| Crystal | Space group | Theory | Remark | Result |
|---|---|---|---|---|
| Ge2O6Sn | C2, #5 | PBE | - | conventional cell volume 281.6 Å³; number of atoms in the cell 18 |
| Ir7Pb | Fm-3m, #225 | PBEsol | - | volume of the conventional unit cell 478.6 Å³; number of formula units Z 4; volume per atom 14.96 Å³ |
| Re2O7 | P212121 | HSE06 | it relaxed far from the starting structure | unit cell volume (Z = 8) 1175 Å³ |
| Ga7InSb8 | R3m, #160 | PBEsol | - | volume of the unit cell (hexagonal axes) 1406 Å³; number of formula units Z 3; volume per atom 29.29 Å³ |
| FNa3O4Se | P-43m, #215 | PBEsol | - | cell volume V 126.9 Å³; number of formula units Z 1 |
| LiGaSe2 | Pna21 | r2SCAN | - | unit cell volume 375.2 Å³; number of atoms in the cell 16 |
| Al4CuMgO8 | F-43m, #216 | PBEsol | - | conventional cell volume 531.8 Å³; number of atoms in the cell 56 |
| AlO3Sc | P6_3/mmc, #194 | r2SCAN | - | unit-cell volume 103.5 Å³; number of atoms in the cell 10; volume per atom 10.35 Å³ |
| As2La3O | Pnma, #62 | r²SCAN+rVV10 | - | volume of the conventional unit cell 619.7 Å³; number of formula units Z 4 |
| Ga2SnSrZn | Imm2, #44 | r2SCAN | - | cell volume 227.0 Å³; number of formula units Z 2; volume per atom 22.70 Å³ |
| AlBa | I4/mmm, #139 | PBEsol | - | cell volume V (16 atoms) 516.5 Å³; volume per atom 32.28 Å³ |
| CuAu-ordered AsGa2P | - | GFN1-xTB (tight binding) | - | volume of the unit cell 92.66 Å³; number of formula units Z 1 |
| CuO6V2 | P-1, #2 | PBEsol | - | unit cell volume (9 atoms) 113.9 Å³ |
| CdI6Sr2 | P-31m, #162 | MACE-MPA-0+D3(BJ) (machine-learned potential) | - | volume of the unit cell 376.5 Å³; number of atoms in the cell 9 |
| C2Nb6O3Si | C2, #5 | r2SCAN | - | volume of the conventional unit cell 292.7 Å³; number of atoms in the cell 24 |
| PRu2SiY | I4mm, #107 | PBEsol | - | cell volume (10 atoms) 157.1 Å³ |